At the DFT (LDA) level, chalcopyrite AlAgSe2 shows a cell volume (16 atoms) of 374.7 Å³. According to DFT-r2SCAN, Ge3Sn2SiN8 (Pm) has a cell volume of 186.4 Å³ and a number of atoms in the cell of 14. According to HISS, trigonal intermetallic V2W (P-3m1) has a volume of the conventional unit cell (3 atoms) of 41.84 Å³ and a volume per atom of 13.95 Å³. At the PET-OMat-S (machine-learned potential) level, monoclinic Al3InP3As (Pm) shows a unit-cell volume of 182.2 Å³ and a number of formula units Z of 1. According to r2SCAN+rVV10, triclinic intermetallic NaCaNi4In4 (P-1) has a unit cell volume (10 atoms) of 195.8 Å³ and a volume per atom of 19.58 Å³. According to DFT-r2SCAN, orthorhombic strontium aluminum silicide (Sr2AlSi) (Amm2) has a unit-cell volume (8 atoms) of 244.4 Å³. According to DFT-PBEsol, tetragonal intermetallic LaIn6 (P4/nbm) has a volume of the conventional unit cell of 366.0 Å³ and a number of formula units Z of 2. At the r2SCAN+U+rVV10 level, monoclinic VSbO4Se (P21) shows a unit-cell volume (42 atoms) of 585.1 Å³. According to DFT-PBEsol, rhombohedral Zn6S4TeSe (R3) has a unit cell volume (hexagonal axes, 36 atoms) of 756.3 Å³. According to DFT (LDA), orthorhombic SiO2 (Ibam) has a unit-cell volume (36 atoms) of 451.2 Å³ and a volume per atom of 12.53 Å³. At the r2SCAN+rVV10 level, monoclinic gallium sulfide (Ga2S3) (P21) shows a conventional cell volume of 489.0 Å³, a number of atoms in the cell of 20 and a volume per atom of 24.45 Å³. At the DFT-PBEsol level, trigonal iridium oxide (IrO2) (P-3m1) shows a unit-cell volume of 38.40 Å³ and a number of formula units Z of 1. At the GFN1-xTB (tight binding) level, tetragonal intermetallic TiPt8 (I4/mmm) shows a volume of the unit cell of 302.9 Å³ and a number of atoms in the cell of 18. According to HSE03, tetragonal intermetallic CrPt2Ni (P4/mmm) has a cell volume (Z = 1) of 56.21 Å³ and a volume per atom of 14.05 Å³. According to DFT-r2SCAN, VMn6Ge6 (Immm) has a conventional cell volume (Z = 2) of 362.7 Å³. According to DFT-r2SCAN, rhombohedral hafnium tungsten boride (Hf2WB6) (R-3m) has a unit cell volume (hexagonal axes, Z = 3) of 254.6 Å³ and a volume per atom of 9.430 Å³.